Computed values

Formula  Space group  Theory  Magnetic moment per formula unit [μB]
RbFeF4  P4/mmm  SCAN  0.00
KSc2F7  I4/mmm  DFT (r2SCAN)  0.00